Q: What does DFT-r2SCAN give for Hg$_4$S$_3$Se [Cm]?
A: The ΔE$_f$ is -0.23 eV atom⁻¹.